{"compound": "Al2GaN2As", "space_group": "P3m1, No. 156", "method": "DFT (r2SCAN)", "density of states within about 0.4 eV of the Fermi level [states/eV per atom]": 0.113}
{"compound": "C6H7NO6S2", "space_group": "P-1, No. 2", "method": "r2SCAN+rVV10 shifted to the HSE06 gap", "onset of direct absorption at 1 per μm [eV]": 5.02, "calculated onset above band gap [eV]": 0.05, "onset of direct absorption at 10 per μm [eV]": 5.17, "direct absorption at 589 nm [per μm]": 0.00, "efficiency of an ideal solar cell 0.5 μm thick by direct absorption [%]": 0.0}
{"compound": "KNbO3/K0.5Ag0.5SbO3 interface on SrTiO3(001)", "method": "a dielectric-dependent hybrid + spin-orbit coupling", "hole barrier from the first layer into the second [eV]": -0.488, "calculated first layer's gap [eV]": 2.983, "calculated second layer's gap [eV]": 1.165}
{"compound": "Mg2Au2Ga3", "space_group": "C2/m", "method": "DFT (r2SCAN)", "elastic constant (C44) [GPa]": 26.4, "elastic constant (C55) [GPa]": 27.9, "elastic constant (C66) [GPa]": 18.9, "elastic constant (C15) [GPa]": 9.2, "elastic constant (C25) [GPa]": 1.6, "elastic constant (C35) [GPa]": -0.6}